{"compound": "monoclinic F2KMg2NaO10Si4", "space_group": "C2/m, No. 12", "system": "electron transport", "method": "HSE06 + spin-orbit coupling", "Seebeck coefficient (1e+18 cm⁻³ doping, 600 K) [uV/K]": -494, "Seebeck coefficient (1e+19 cm⁻³ doping, 600 K) [uV/K]": -298, "Seebeck coefficient (1e+20 cm⁻³ doping, 600 K) [uV/K]": -124}